DFT results

CsCl-type PtSc | rev-vdW-DF2 | unit cell volume 35.27 Å³ | number of formula units Z 1 | volume per atom 17.63 Å³